Computed values

Crystal  Theory  Remark  Result
non-crystalline Al<sub>0.7</sub>Hf<sub>0.23</sub>Nb<sub>0.07</sub>O<sub>1.68</sub>  r2SCAN+rVV10  a learned potential made the glass; this method failed its lab check; its conductivities tend to be low  Allen-Feldman thermal conductivity (100 K) 0.414 W/(m K); Allen-Feldman thermal conductivity (150 K) 0.650 W/(m K); Allen-Feldman thermal conductivity (200 K) 0.839 W/(m K); Allen-Feldman thermal conductivity (250 K) 0.982 W/(m K); Allen-Feldman thermal conductivity (400 K) 1.23 W/(m K); Allen-Feldman thermal conductivity (500 K) 1.31 W/(m K)
non-crystalline Si–N (94 at.% Si and 6 at.% N, density 2.399 g/cm³)  r2SCAN+rVV10  a learned potential made the glass; this method failed its lab check; its conductivities tend to be low  Allen-Feldman thermal conductivity (100 K) 0.460 W/(m K); Allen-Feldman thermal conductivity (150 K) 0.611 W/(m K); Allen-Feldman thermal conductivity (200 K) 0.697 W/(m K); Allen-Feldman thermal conductivity (250 K) 0.748 W/(m K); Allen-Feldman thermal conductivity (400 K) 0.815 W/(m K); Allen-Feldman thermal conductivity (500 K) 0.832 W/(m K)
non-crystalline Si<sub>0.58</sub>N<sub>0.15</sub>O<sub>0.1</sub>H<sub>0.17</sub> (density 2.235 g/cm³)  r2SCAN+rVV10  a learned potential made the glass; this method failed its lab check; its conductivities tend to be low  Allen-Feldman thermal conductivity (600 K) 0.695 W/(m K)
non-crystalline hafnium silicon zirconium oxynitride (Si/(Hf+Si+Zr) = 0.19, Zr/(Hf+Si+Zr) = 0.09, N/(N+O) = 0.5)  r2SCAN+rVV10  a learned potential made the glass; this method failed its lab check; its conductivities tend to be low  Allen-Feldman thermal conductivity (100 K) 0.368 W/(m K); Allen-Feldman thermal conductivity (150 K) 0.504 W/(m K); Allen-Feldman thermal conductivity (200 K) 0.612 W/(m K); Allen-Feldman thermal conductivity (250 K) 0.695 W/(m K); Allen-Feldman thermal conductivity (400 K) 0.836 W/(m K); Allen-Feldman thermal conductivity (500 K) 0.882 W/(m K)
non-crystalline Sb<sub>0.11</sub>Se<sub>0.89</sub>  r2SCAN+rVV10  this method failed its lab check; its conductivities tend to be low  Allen-Feldman thermal conductivity (600 K) 0.131 W/(m K)
non-crystalline silicon yttrium oxynitride (Y/(Si+Y) = 0.39, N/(N+O) = 0.31)  r2SCAN+rVV10  a learned potential made the glass; this method failed its lab check; its conductivities tend to be low  Allen-Feldman thermal conductivity (600 K) 0.924 W/(m K)
non-crystalline Ti<sub>0.13</sub>Te<sub>0.87</sub>O<sub>2</sub>  r2SCAN+rVV10  a learned potential made the glass; this method failed its lab check; its conductivities tend to be low  Allen-Feldman thermal conductivity (100 K) 0.316 W/(m K); Allen-Feldman thermal conductivity (150 K) 0.413 W/(m K); Allen-Feldman thermal conductivity (200 K) 0.482 W/(m K); Allen-Feldman thermal conductivity (250 K) 0.532 W/(m K); Allen-Feldman thermal conductivity (400 K) 0.614 W/(m K); Allen-Feldman thermal conductivity (500 K) 0.639 W/(m K)
non-crystalline B–N (70 at.% B and 30 at.% N, density 3.190 g/cm³)  r2SCAN+rVV10  a learned potential made the glass; the glass is under strong stress; this method failed its lab check; its conductivities tend to be low  Allen-Feldman thermal conductivity (600 K) 3.34 W/(m K)